According to r²SCAN+rVV10, half-Heusler BiPdGd has a modulus of elasticity in shear of 42.1 GPa, a Young's modulus of elasticity of 109 GPa, a lateral contraction ratio ν of 0.29, a volumetric mass density of 10.5 g cm⁻³, a bulk modulus of 88.4 GPa and a universal anisotropy index A^U of 0.00. In the lab, BiPdGd (F-43m) shows a Young's modulus of 102 GPa (half-Heusler, polycrystal, spark plasma sintered, PEM).